First-principles data

When Co3NiGa4 [P4/mmm] is calculated with DFT (r2SCAN), the states at the Fermi level is 0.36 per eV per atom.

When Sr3Si5 [Cmcm] is calculated with DFT (r2SCAN), the states at the Fermi level is 0.39 per eV per atom.

We ran DFT (r2SCAN) on UCu5 [F-43m] and found that its states at the Fermi level is 0.63 per eV per atom.

We ran DFT (r2SCAN) on Ce2Ni5Zn2 [R-3m] and found that its states at the Fermi level is 1.07 per eV per atom.